Calculated properties

compound; space group; theory; result
Sr₂AgPdNi₈; P-6m2, no. 187; r2SCAN meta-GGA; unit cell volume (Z = 1) 185.2 Å³
LaPt₂Si; Cmcm, no. 63; r2SCAN meta-GGA; conventional cell volume (16 atoms) 319.8 Å³